First-principles data

Cs2K2CdP2 (R-3m) by DFT (PBEsol) (remark: doubtful) => mean high-frequency relative permittivity 5.200, average lattice thermal conductivity at 300 K 0.771 W/(m K), basal-plane (⊥ c) lattice thermal conductivity at T = 300 K 0.804 W/(m K), c-axis phonon thermal conductivity κph at T = 300 K 0.706 W/(m K), isotopically pure lattice thermal conductivity κ_pure at 300 K, averaged over x, y and z 0.773 W/(m K), long-wavelength index of refraction (isotropic average) 2.280
RbK2Ag3Sb2 (R-3m) by DFT (PBEsol) (remark: doubtful) => mean high-frequency relative permittivity 9.140, long-wavelength index of refraction (isotropic average) 3.023
Rb2CaCl4 (I4/mmm) by DFT (PBEsol) => mean high-frequency relative permittivity 2.533, long-wavelength index of refraction (isotropic average) 1.592, extraordinary minus ordinary refractive index 0.001
Mg2HgZnS4 (I-42m) by r2SCAN meta-GGA => mean high-frequency relative permittivity 5.085, long-wavelength index of refraction (isotropic average) 2.255, extraordinary minus ordinary refractive index -0.079
Ca2Hf3O8 (C2/m), +0.75% shear strain between [100] and [010] by r²SCAN+D3(BJ) => mean high-frequency relative permittivity 3.600, long-wavelength index of refraction (isotropic average) 1.897